Compound; Symmetry; Functional; Result
CaSO4·2H2O; C2/c; r²SCAN+rVV10; elastic constant (C46) 0.1 GPa
terbium copper germanide (TbCu2Ge2); I4/mmm, #139; r²SCAN; "elastic constant (C11) 195 GPa; elastic constant (C12) 58.2 GPa; elastic constant (C13) 79.8 GPa; elastic constant (C33) 186 GPa; elastic constant (C44) 69.3 GPa; elastic constant (C66) 53.1 GPa"
La-Au-Al compound LaAu3Al4; P4/mmm, #123; r²SCAN; "elastic constant (C11) 164 GPa; elastic constant (C12) 70.4 GPa; elastic constant (C13) 87.3 GPa; elastic constant (C33) 151 GPa; elastic constant (C44) 49.1 GPa; elastic constant (C66) 29.4 GPa"
C17H38N4O3; P1, #1; r²SCAN+rVV10; "elastic constant (C24) 0.6 GPa; elastic constant (C25) 0.1 GPa; elastic constant (C26) -2.8 GPa; elastic constant (C34) 1.6 GPa; elastic constant (C35) -4.0 GPa; elastic constant (C36) -2.3 GPa"
RbSH (rubidium hydrogen sulfide); P2_1/m, #11; r²SCAN+rVV10; elastic constant (C46) 1.0 GPa
rubidium gold iodide (RbAuI3); C2/m, #12; r²SCAN+rVV10; "elastic constant (C44) 6.6 GPa; elastic constant (C55) 9.2 GPa; elastic constant (C66) 5.0 GPa; elastic constant (C15) 2.7 GPa; elastic constant (C25) -6.2 GPa; elastic constant (C35) -0.2 GPa"
C16H22O14P4Pr2; P-1, #2; r²SCAN+rVV10; "elastic constant (C44) 23.5 GPa; elastic constant (C55) 11.6 GPa; elastic constant (C66) 18.0 GPa; elastic constant (C14) 4.7 GPa; elastic constant (C15) -3.8 GPa; elastic constant (C16) -1.2 GPa"
iron nickel zinc nitride (Fe2NiZnN); Cmmm, #65; r²SCAN; "elastic constant (C11) 333 GPa; elastic constant (C12) 130 GPa; elastic constant (C13) 105 GPa; elastic constant (C22) 278 GPa; elastic constant (C23) 113 GPa; elastic constant (C33) 329 GPa"